When monoclinic Cu5Au2Zn5 (C2/m, monoclinic) is calculated with r²SCAN, the density of states at the Fermi energy is 0.26 per eV per atom.
When rhombohedral Ta5Ga2C3 (R-3m, rhombohedral) is calculated with r²SCAN, the mean atoms-in-molecules (AIM) charge on Ta is 1.45 e, the mean atoms-in-molecules (AIM) charge on Ga is -0.64 e and the mean atoms-in-molecules (AIM) charge on C is -1.99 e.